DFT results

Compound  Space group  Theory  Result
Y2Sc4C3Bi3  C2/c  r²SCAN  resistivity–mean free path product along the worst axis 203 ×10⁻¹⁶ Ω m²
Li2Sc2IrPdSn2  P-4m2  r²SCAN  resistivity–mean free path product along the worst axis 26.3 ×10⁻¹⁶ Ω m²
Ti2RhAl3  P63/mmc  r²SCAN  resistivity–mean free path product along the worst axis 30.3 ×10⁻¹⁶ Ω m²; spin polarization P of the electric current 21 %
CuZn  C2/m  r²SCAN  resistivity–mean free path product along the worst axis 8.14 ×10⁻¹⁶ Ω m²
Ag3Au2Zn3  Pmmm  r²SCAN  resistivity–mean free path product along the worst axis 9.66 ×10⁻¹⁶ Ω m²
Ti2CoAl3  P63/mmc  r²SCAN  resistivity–mean free path product along the worst axis 24.2 ×10⁻¹⁶ Ω m²; spin polarization P of the electric current 22 %
Cu2AgAu3  P4/mmm  r²SCAN  resistivity–mean free path product along the worst axis 10.6 ×10⁻¹⁶ Ω m²
Zr2Zn2In  Cmmm  r²SCAN  resistivity–mean free path product along the worst axis 23.1 ×10⁻¹⁶ Ω m²
SrZn3  Pnma  r²SCAN  resistivity–mean free path product along the worst axis 22.7 ×10⁻¹⁶ Ω m²
Y4CBi2  I4/mmm  r2SCAN+rVV10  resistivity–mean free path product along the worst axis 26.5 ×10⁻¹⁶ Ω m²; spin polarization P of the electric current 19 %
Sr3Cu2Au4  C2/m  r²SCAN  resistivity–mean free path product along the worst axis 27.5 ×10⁻¹⁶ Ω m²
SrY2Ag3  P4/mmm  r²SCAN  resistivity–mean free path product along the worst axis 21.3 ×10⁻¹⁶ Ω m²
Sr6AgAu2N  P21/c  r²SCAN  resistivity–mean free path product along the worst axis 72.3 ×10⁻¹⁶ Ω m²
Y2NiPtC  P4/mmm  r²SCAN  resistivity–mean free path product along the worst axis 21.5 ×10⁻¹⁶ Ω m²
Hf2TiFe  Imm2  r²SCAN  resistivity–mean free path product along the worst axis 37.5 ×10⁻¹⁶ Ω m²
Ca6AlSb2  P-62m  r2SCAN+rVV10  resistivity–mean free path product along the worst axis 123 ×10⁻¹⁶ Ω m²; spin polarization P of the electric current 93 %
Sr2CaAl2Ge2  Immm  r²SCAN  resistivity–mean free path product along the worst axis 411 ×10⁻¹⁶ Ω m²
Ti2VC2  Cmcm  r²SCAN  resistivity–mean free path product along the worst axis 21.3 ×10⁻¹⁶ Ω m²
CaIrGa3Al  Pmma  r²SCAN  resistivity–mean free path product along the worst axis 35.1 ×10⁻¹⁶ Ω m²
LaRhCuSi2  I-4m2  r²SCAN  resistivity–mean free path product along the worst axis 14.0 ×10⁻¹⁶ Ω m²
WAl3  C2/m  r²SCAN  resistivity–mean free path product along the worst axis 382 ×10⁻¹⁶ Ω m²
SmNi2Ge2  I4/mmm  r²SCAN  resistivity–mean free path product along the worst axis 12.7 ×10⁻¹⁶ Ω m²
YZr2Ga6  P6/mmm  r²SCAN  resistivity–mean free path product along the worst axis 37.5 ×10⁻¹⁶ Ω m²
Hf2RhGa3  Cm  r²SCAN  resistivity–mean free path product along the worst axis 23.5 ×10⁻¹⁶ Ω m²